Computed values

Magnéli phase tetratitanium heptaoxide by vdW-DF3-opt2 => spin magnetic moment of Ti 0.23 Bohr magnetons